formula & space group & system & theory & average volume per atom [Å^3/atom] \\
\hline
Fe8SbAs3 & I4mm & - & DFT-PBEsol & 13.0 \\
HfSnPtS$_6$ & Cm, monoclinic & - & MACE-MPA-0+D3(BJ) (machine-learned potential) & 20.7 \\
Cs3B6H12Se4Br & P63mc & - & DFT (r2SCAN) & 17.0 \\
KS$_2$AtO$_8$ & C2/m, monoclinic & - & DFT (r2SCAN) & 16.6 \\
Fe$_4$Co & I4/m, tetragonal & - & DFT (r2SCAN) & 11.5 \\
Sn2OH2 & C2/m & - & r²SCAN+rVV10 & 16.3 \\
V$_2$PdAuS$_4$ & P312, trigonal & - & DFT (r2SCAN) & 16.3 \\
SrMgAgSn$_2$ & I-4m2, tetragonal & uniaxial strain ∥ [001]: +3% & DFT (r2SCAN) & 26.9 \\
SrHfPt & P4/nmm, tetragonal & - & DFT (LDA) & 25.4 \\
SbTeBr & P3m1, trigonal & - & r²SCAN+rVV10 & 33.1 \\
Ca3Fe2PbO9 & P-3m1 & - & r²SCAN+rVV10 & 12.4 \\
YAgSSe & Cmm2, orthorhombic & uniaxial strain ∥ [010]: +2.25% & DFT (r2SCAN) & 23.4 \\